Crystal, Space group, System, Theory, Remark, Surface energy per unit area [J/m^2]
Ta3MgN4(10-11) slab, P6_3/mmc, -, r2SCAN, -, 2.48
Ta2WC3, I4/mmm, "(110) surface, 8.8 Å film", LDA, doubtful: it includes the strain energy of another functional's geometry, 1.84